| compound | space group | theory | result |
|---|---|---|---|
| ZrGeO4 | Cmmm | MACE-MPA-0 (machine-learned potential) | conventional cell volume (Z = 2) 138.4 Å³; volume per atom 11.53 Å³ |
| Sb4Se5S | Cm | PBE+D3(BJ) | unit cell volume 516.9 Å³; number of atoms in the cell 20; volume per atom 25.84 Å³ |
| Hg(CF3SO3)2·2H2O | P-1 | r2SCAN+rVV10 | unit cell volume 538.2 Å³; number of atoms in the cell 46 |
| CsNdSe2 | R-3m | r2SCAN0 | unit cell volume (hexagonal axes, 12 atoms) 415.3 Å³ |
| In4NP2As | Pm | GAM | unit cell volume 196.9 Å³; number of formula units Z 1 |
| YMgGa | P-62m | r2SCAN meta-GGA | cell volume V 202.0 Å³; number of atoms in the cell 9 |
| Mn4PtB4 | Immm | r2SCAN meta-GGA | conventional cell volume (18 atoms) 170.8 Å³ |
| MnTa2Se2S4 | Cc | r2SCAN+rVV10 | cell volume 716.4 Å³; number of formula units Z 4 |
| Tm2Cu(SO4)2(TeO3)2 | P-1 | r2SCAN meta-GGA | cell volume 272.8 Å³; number of formula units Z 1 |
| Ba2UCuO6 | I4/mmm | MACE-MPA-0 (machine-learned potential) | unit-cell volume 309.7 Å³; number of formula units Z 2 |
| Y3Ni2Rh4 | P-1 | r2SCAN meta-GGA | cell volume V (Z = 2) 301.0 Å³ |
| K3Mn2SnCl9 | P-3m1 | r2SCAN+U+rVV10 | unit cell volume (15 atoms) 414.4 Å³ |
| Sn2STe | Pmc2_1 | DFT (PBEsol) | unit-cell volume 223.2 Å³; number of formula units Z 2; volume per atom 27.90 Å³ |
| ZnCdIn4Se8 | C2 | DFT (PBEsol) | volume of the conventional unit cell 765.7 Å³; number of atoms in the cell 28 |
| CdI2-type MgI2 | P-3m1 | r2SCAN+D3(BJ) | volume of the unit cell 103.1 Å³; number of atoms in the cell 3 |
| BaCa3Zn4Ge4 | C2/m | PET-OMAD-S (machine-learned potential) | volume of the unit cell (24 atoms) 537.2 Å³ |
| Ta4NbAu | Amm2 | r2SCAN meta-GGA | cell volume V 212.6 Å³; number of formula units Z 2; volume per atom 17.72 Å³ |
| CaC4O4 | I41/amd | r2SCAN+rVV10 | unit cell volume 479.9 Å³; number of atoms in the cell 36; volume per atom 13.33 Å³ |
| MgHfZn2 | Fm-3m | DFT-LDA | cell volume V 258.5 Å³; number of formula units Z 4 |
| LaMnNi2 | R-3m | r2SCAN meta-GGA | unit cell volume (hexagonal axes, 12 atoms) 221.3 Å³; volume per atom 18.44 Å³ |
| orthorhombic Cu2CdGeS4 | - | rVV10 | conventional cell volume (Z = 2) 330.9 Å³; volume per atom 20.68 Å³ |
| Sc2Mn3Zn4 | Fmmm | HSE06 hybrid DFT | unit cell volume (Z = 4) 523.0 Å³ |
| AlInSb2 | P-4m2 | DFT (PBE) | volume of the conventional unit cell 132.6 Å³; number of atoms in the cell 4 |
| NiCoPd | P3m1 | MACE-MPA-0 (machine-learned potential) | unit cell volume 38.02 Å³; number of atoms in the cell 3; volume per atom 12.67 Å³ |
| CuAl | P3m1 | DFT (PBE) | unit cell volume 110.8 Å³; number of formula units Z 4 |
| CuMnSI | P4/nmm | DFT (PBE) | unit-cell volume 219.0 Å³; number of formula units Z 2 |
| RbAlO2 | Fd-3m | HSE06+D3 | volume of the conventional unit cell (32 atoms) 505.6 Å³ |
| TiRh3 | Pm-3m | r2SCAN meta-GGA | conventional cell volume (4 atoms) 55.76 Å³ |
| ZnP4O11 | P-1 | r2SCAN meta-GGA | unit-cell volume 794.9 Å³; number of atoms in the cell 64; volume per atom 12.42 Å³ |
| MgGaAs | C2 | r2SCAN meta-GGA | unit cell volume (Z = 4) 268.8 Å³ |
| Pb7Sn3 | C2/m | r2SCAN meta-GGA | unit-cell volume (Z = 2) 602.1 Å³; volume per atom 30.10 Å³ |
| Sb4SSeTe4 | Cm | rVV10 | cell volume 629.4 Å³; number of atoms in the cell 20 |